r2SCAN gives hexagonal EuAgAs (P6_3/mmc, hexagonal) a reflectance (450 nm) of 50 %, a reflectance (550 nm) of 43 %, a reflectance (633 nm) of 38 % and a reflectance (650 nm) of 37 %.
r2SCAN predicts that monoclinic Hf2Ni3Cu4 (C2/m, monoclinic) has a reflectance (450 nm) of 53 %, a reflectance (550 nm) of 57 %, a reflectance (633 nm) of 62 % and a reflectance (650 nm) of 63 %.
r2SCAN predicts that tetragonal Pd4Si (P4/nbm, tetragonal) has a reflectance (450 nm) of 51 %, a reflectance (550 nm) of 57 %, a reflectance (633 nm) of 62 % and a reflectance (650 nm) of 63 %.
r2SCAN predicts that orthorhombic Y2Ag2Al (Immm, orthorhombic) has a reflectance (450 nm) of 49 %, a reflectance (550 nm) of 61 %, a reflectance (633 nm) of 68 % and a reflectance (650 nm) of 69 %.
r2SCAN predicts that tetragonal YAl11 (I4_1/amd, tetragonal) has a reflectance (450 nm) of 84 %, a reflectance (550 nm) of 85 %, a reflectance (633 nm) of 86 % and a reflectance (650 nm) of 86 %.
r²SCAN+rVV10 predicts that trigonal CaLa2As3 (P-3m1, trigonal) has a reflectance (450 nm) of 27 %, a reflectance (550 nm) of 22 %, a reflectance (633 nm) of 26 % and a reflectance (650 nm) of 26 %.
r2SCAN gives Mg2Zn2Sn (Cmmm) a reflectance (450 nm) of 76 %, a reflectance (550 nm) of 78 %, a reflectance (633 nm) of 73 % and a reflectance (650 nm) of 73 %.
r2SCAN predicts that trigonal SrY3Al8 (P3m1, trigonal) has a reflectance (450 nm) of 55 %, a reflectance (550 nm) of 56 %, a reflectance (633 nm) of 57 % and a reflectance (650 nm) of 56 %.
r2SCAN gives monoclinic Sc2Pt2In3Ge (Cm, monoclinic) a reflectance (450 nm) of 51 %, a reflectance (550 nm) of 53 %, a reflectance (633 nm) of 55 % and a reflectance (650 nm) of 55 %.
r2SCAN gives trigonal Mg3Cu8Ag (P3m1, trigonal) a reflectance (450 nm) of 67 %, a reflectance (550 nm) of 72 %, a reflectance (633 nm) of 80 % and a reflectance (650 nm) of 82 %.
r2SCAN gives tetragonal Zr4NbRh3 (P4/mmm, tetragonal) a reflectance (450 nm) of 45 %, a reflectance (550 nm) of 56 %, a reflectance (633 nm) of 62 % and a reflectance (650 nm) of 63 %.
r2SCAN gives tetragonal Ca2Au4Zn3Ge (P-4m2, tetragonal) a reflectance (450 nm) of 72 %, a reflectance (550 nm) of 74 %, a reflectance (633 nm) of 74 % and a reflectance (650 nm) of 73 %.
r2SCAN predicts that orthorhombic TaGa3 (Imm2, orthorhombic) has a reflectance (450 nm) of 56 %, a reflectance (550 nm) of 53 %, a reflectance (633 nm) of 53 % and a reflectance (650 nm) of 54 %.
r2SCAN gives tetragonal ScMg14In (P4/mmm, tetragonal) a reflectance (450 nm) of 84 %, a reflectance (550 nm) of 83 %, a reflectance (633 nm) of 86 % and a reflectance (650 nm) of 86 %.
r2SCAN gives Ba2Zn4Ga3Ge (P-4m2) a reflectance (450 nm) of 53 %, a reflectance (550 nm) of 51 %, a reflectance (633 nm) of 52 % and a reflectance (650 nm) of 52 %.
r²SCAN+rVV10 predicts that monoclinic SrCa2ScSe4 (P2/m, monoclinic) has a reflectance (450 nm) of 17 %, a reflectance (550 nm) of 11 %, a reflectance (633 nm) of 9 % and a reflectance (650 nm) of 9 %.
r2SCAN gives trigonal TiNb3Ga2C2 (P3m1, trigonal) a reflectance (450 nm) of 50 %, a reflectance (550 nm) of 47 %, a reflectance (633 nm) of 48 % and a reflectance (650 nm) of 49 %.
r²SCAN+rVV10 gives Au2BiSb2 (R-3m) a reflectance (450 nm) of 61 %, a reflectance (550 nm) of 58 %, a reflectance (633 nm) of 63 % and a reflectance (650 nm) of 63 %.
r²SCAN+rVV10 predicts that rhombohedral BaHfBi2 (R-3m, rhombohedral) has a reflectance (450 nm) of 41 %, a reflectance (550 nm) of 36 %, a reflectance (633 nm) of 41 % and a reflectance (650 nm) of 43 %.
r2SCAN gives trigonal YMg2P2 (P-3m1, trigonal) a reflectance (450 nm) of 31 %, a reflectance (550 nm) of 20 %, a reflectance (633 nm) of 16 % and a reflectance (650 nm) of 16 %.
r2SCAN predicts that Ag3AlSn (P21/m) has a reflectance (450 nm) of 69 %, a reflectance (550 nm) of 74 %, a reflectance (633 nm) of 75 % and a reflectance (650 nm) of 75 %.
r2SCAN predicts that tetragonal Y5Rh4Pt (P4/mmm, tetragonal) has a reflectance (450 nm) of 34 %, a reflectance (550 nm) of 47 %, a reflectance (633 nm) of 55 % and a reflectance (650 nm) of 57 %.
r2SCAN predicts that tetragonal Cr2Ni9Ge (P4/mmm, tetragonal) has a reflectance (450 nm) of 60 %, a reflectance (550 nm) of 65 %, a reflectance (633 nm) of 67 % and a reflectance (650 nm) of 67 %.
r²SCAN+rVV10 gives La6NiOs2Br3 (C2/m) a reflectance (450 nm) of 38 %, a reflectance (550 nm) of 38 %, a reflectance (633 nm) of 35 % and a reflectance (650 nm) of 35 %.
r2SCAN predicts that orthorhombic Sr4Ca3Sn3N2 (Cmmm, orthorhombic) has a reflectance (450 nm) of 40 %, a reflectance (550 nm) of 40 %, a reflectance (633 nm) of 36 % and a reflectance (650 nm) of 36 %.
r2SCAN gives BaNiRhSb2 (I-4m2) a reflectance (450 nm) of 35 %, a reflectance (550 nm) of 40 %, a reflectance (633 nm) of 44 % and a reflectance (650 nm) of 46 %.
r2SCAN predicts that monoclinic Ca3Mg2Sn4 (C2/m, monoclinic) has a reflectance (450 nm) of 54 %, a reflectance (550 nm) of 53 %, a reflectance (633 nm) of 51 % and a reflectance (650 nm) of 50 %.
r²SCAN+rVV10 predicts that tetragonal InGa2Te4 (I-42m, tetragonal) has a reflectance (450 nm) of 38 %, a reflectance (550 nm) of 33 %, a reflectance (633 nm) of 27 % and a reflectance (650 nm) of 26 %.
r2SCAN predicts that Sr4Mg3Ir2 (C2/m) has a reflectance (450 nm) of 43 %, a reflectance (550 nm) of 46 %, a reflectance (633 nm) of 54 % and a reflectance (650 nm) of 55 %.
r2SCAN predicts that Y4Ru3Rh (P4/mmm) has a reflectance (450 nm) of 35 %, a reflectance (550 nm) of 43 %, a reflectance (633 nm) of 48 % and a reflectance (650 nm) of 49 %.
r2SCAN predicts that PdAuSe4 (P2/m) has a reflectance (450 nm) of 47 %, a reflectance (550 nm) of 46 %, a reflectance (633 nm) of 45 % and a reflectance (650 nm) of 45 %.
r2SCAN gives monoclinic Sr2MgSn2 (C2/m, monoclinic) a reflectance (450 nm) of 52 %, a reflectance (550 nm) of 52 %, a reflectance (633 nm) of 48 % and a reflectance (650 nm) of 48 %.